{"formula": "Sr₂In₇", "sg": "#164", "xc": "r2SCAN", "Sr 4d partial density of states at the Fermi level per eV per Sr atom": 0.42, "In 5s partial density of states at the Fermi level per eV per In atom": 0.087, "In 5p partial density of states at the Fermi level per eV per In atom": 0.32}
{"formula": "HfTaCu2Ge4", "sg": "P4mm", "xc": "r2SCAN", "Hf 5d partial density of states at the Fermi level per eV per Hf atom": 0.31, "Ta 5d partial density of states at the Fermi level per eV per Ta atom": 0.33, "Cu 3d partial density of states at the Fermi level per eV per Cu atom": 0.051, "Ge 4s partial density of states at the Fermi level per eV per Ge atom": 0.012, "Ge 4p partial density of states at the Fermi level per eV per Ge atom": 0.12}
{"formula": "Mg₃Cu₁₃", "sg": "#99", "xc": "r2SCAN", "Cu 3d partial density of states at the Fermi level per eV per Cu atom": 0.074}
{"formula": "Ca₄IrIn", "sg": "#2", "xc": "r2SCAN", "Ca 3d partial density of states at the Fermi level per eV per Ca atom": 0.26, "Ir 5d partial density of states at the Fermi level per eV per Ir atom": 0.18, "In 5s partial density of states at the Fermi level per eV per In atom": 0.022, "In 5p partial density of states at the Fermi level per eV per In atom": 0.57}
{"formula": "NaMgZnF₆", "sg": "#102", "xc": "r2SCAN", "Zn 3d partial density of states at the Fermi level per eV per Zn atom": 1.69, "F 2p partial density of states at the Fermi level per eV per F atom": 0.86}
{"formula": "HfTi₃Sb₂As₂", "sg": "#156", "xc": "r2SCAN", "Hf 5d partial density of states at the Fermi level per eV per Hf atom": 0.44, "Ti 3d partial density of states at the Fermi level per eV per Ti atom": 0.77, "Sb 5s partial density of states at the Fermi level per eV per Sb atom": 0.005, "Sb 5p partial density of states at the Fermi level per eV per Sb atom": 0.043, "As 4s partial density of states at the Fermi level per eV per As atom": 0.001, "As 4p partial density of states at the Fermi level per eV per As atom": 0.025}
{"formula": "Cs2Cu2NbTe4", "sg": "C222", "xc": "r²SCAN+rVV10", "Cu 3d partial density of states at the Fermi level per eV per Cu atom": 0.049, "Nb 4d partial density of states at the Fermi level per eV per Nb atom": 1.07, "Te 5s partial density of states at the Fermi level per eV per Te atom": 0.006, "Te 5p partial density of states at the Fermi level per eV per Te atom": 0.16}
{"formula": "K₃NaRh₂O₆", "sg": "#12", "xc": "r2SCAN", "Rh 4d partial density of states at the Fermi level per eV per Rh atom": 0.18, "O 2p partial density of states at the Fermi level per eV per O atom": 0.047}
{"formula": "Mg₃Au₃Ga₈", "sg": "#71", "xc": "r2SCAN", "Au 5d partial density of states at the Fermi level per eV per Au atom": 0.057, "Ga 4s partial density of states at the Fermi level per eV per Ga atom": 0.056, "Ga 4p partial density of states at the Fermi level per eV per Ga atom": 0.18}
{"formula": "Sr₃Ag₄Sn₄", "sg": "#71", "xc": "r2SCAN", "Sr 4d partial density of states at the Fermi level per eV per Sr atom": 0.52, "Ag 4d partial density of states at the Fermi level per eV per Ag atom": 0.095, "Sn 5s partial density of states at the Fermi level per eV per Sn atom": 0.022, "Sn 5p partial density of states at the Fermi level per eV per Sn atom": 0.88}
{"formula": "Ti₂PdPtAl₂", "sg": "#187", "xc": "r2SCAN", "Ti 3d partial density of states at the Fermi level per eV per Ti atom": 0.85, "Pd 4d partial density of states at the Fermi level per eV per Pd atom": 0.18, "Pt 5d partial density of states at the Fermi level per eV per Pt atom": 0.18, "Al 3p partial density of states at the Fermi level per eV per Al atom": 0.25}
{"formula": "CaMo₁₃P₉", "sg": "#187", "xc": "r2SCAN", "Ca 3d partial density of states at the Fermi level per eV per Ca atom": 0.13, "Mo 4d partial density of states at the Fermi level per eV per Mo atom": 0.80, "P 3p partial density of states at the Fermi level per eV per P atom": 0.098}
{"formula": "Sr₂CuAsP", "sg": "#59", "xc": "r²SCAN+rVV10", "Sr 4d partial density of states at the Fermi level per eV per Sr atom": 0.13, "Cu 3d partial density of states at the Fermi level per eV per Cu atom": 0.22, "As 4s partial density of states at the Fermi level per eV per As atom": 0.008, "As 4p partial density of states at the Fermi level per eV per As atom": 0.56, "P 3p partial density of states at the Fermi level per eV per P atom": 0.39}
{"formula": "ordered SnAs₀.₇₅P₀.₂₅", "sg": "#123", "xc": "r2SCAN", "Sn 5s partial density of states at the Fermi level per eV per Sn atom": 0.14, "Sn 5p partial density of states at the Fermi level per eV per Sn atom": 0.21, "As 4s partial density of states at the Fermi level per eV per As atom": 0.026, "As 4p partial density of states at the Fermi level per eV per As atom": 0.26, "P 3p partial density of states at the Fermi level per eV per P atom": 0.30}
{"formula": "Cu₃Sn", "sg": "#194", "xc": "r2SCAN", "Cu 3d partial density of states at the Fermi level per eV per Cu atom": 0.083, "Sn 5s partial density of states at the Fermi level per eV per Sn atom": 0.054, "Sn 5p partial density of states at the Fermi level per eV per Sn atom": 0.42}
{"formula": "Hf₅TaRu₆", "sg": "#71", "xc": "r2SCAN", "Hf 5d partial density of states at the Fermi level per eV per Hf atom": 0.22, "Ta 5d partial density of states at the Fermi level per eV per Ta atom": 0.41, "Ru 4d partial density of states at the Fermi level per eV per Ru atom": 0.38}